Calculated properties

rhombohedral Ti2V3Ir [R-3m] by BEEF-vdW -> unit-cell volume (hexagonal axes, Z = 3) 271.2 Å³
monoclinic Ta2NbPO10 [Pm] by PBE -> unit cell volume (14 atoms) 186.7 Å³
tetragonal MgNi2Ga [P4/mmm] by PBEsol -> cell volume (4 atoms) 50.02 Å³, volume per atom 12.51 Å³
orthorhombic Ta3NbRu6 [Amm2] by MACE-MPA-0 (machine-learned potential) -> volume of the unit cell 316.9 Å³, number of formula units Z 2, volume per atom 15.84 Å³
tetragonal Hg5Se2Te3 [I-4m2] by Stillinger-Weber (force field) -> cell volume V 628.0 Å³, number of formula units Z 2
rhombohedral SrPb2V2O8 [R-3m] by HSE06 -> volume of the conventional unit cell (hexagonal axes) 565.1 Å³, number of formula units Z 3
BaPb2MnBr8 [P2/m] by r2SCAN+U+rVV10 -> unit cell volume 418.6 Å³, number of formula units Z 1
tetragonal TaMoRu3Co3 [P4mm] by HSE06 -> unit cell volume (8 atoms) 101.9 Å³